Computed values

r²SCAN gives hexagonal Mg10Ag3Au3 (P-62m) an energy above the convex hull of 44 meV atom⁻¹, a cohesion energy of 2.59 eV atom⁻¹, an electronic DOS g(EF) of 0.29 per eV per atom, an unenhanced Sommerfeld coefficient γ of 11.0 mJ/(mol K²), a density of 6.21 g/cm^3 and an E_form (SOC) of -0.344 eV atom⁻¹.

r²SCAN gives Ir2HfSi (Cmcm) an energy above the convex hull of 23 meV atom⁻¹, a cohesion energy of 7.32 eV atom⁻¹, an electronic DOS g(EF) of 0.57 per eV per atom, an unenhanced Sommerfeld coefficient γ of 5.40 mJ/(mol K²), a density of 16.03 g/cm^3 and an E_form (SOC) of -0.989 eV atom⁻¹.

r²SCAN predicts that trigonal Rb3Tl2PaO6 (P-3m1) has an energy above the convex hull of 109 meV atom⁻¹, a cohesion energy of 4.42 eV atom⁻¹, an electronic DOS g(EF) of 0.16 per eV per atom, an unenhanced Sommerfeld coefficient γ of 4.6 mJ/(mol K²), a density of 6.45 g/cm^3 and an E_form (SOC) of -1.940 eV atom⁻¹.

r²SCAN gives tetragonal Sc5CdZn4 (P4/mmm) an energy above the convex hull of 1 meV atom⁻¹, a cohesion energy of 3.10 eV atom⁻¹, an electronic DOS g(EF) of 0.78 per eV per atom, an unenhanced Sommerfeld coefficient γ of 18.3 mJ/(mol K²) and a density of 5.20 g/cm^3.